## Ta2N (P-31m), (0001) surface
r2SCAN+rVV10 results
surface energy per unit area: 3.17 J m-2